Simulation summary

Crystal, Space group, Functional, Magnetic moment per formula unit [μB]
Fe2Mg2Se5, "Pbcm, no. 57", r2SCAN+rVV10, 0.00
Al4Mg2Ca3Si4P2, "P-3m1, no. 164", r²SCAN, 0.00